DFT (r2SCAN) gives LaCoN3 (space group P-1) an energy difference between the first and second conduction bands of 0.44 eV.